r2SCAN predicts that Mg3Ag4Al4 (Immm) has a C44 of 12.4 GPa, a C55 of 19.0 GPa and a C66 of 35.5 GPa. r2SCAN predicts that Fe1 La1 Sn2 Ta1 (Cmmm, #65) (2/2 SL) has a ΔHf of -0.2 eV per atom.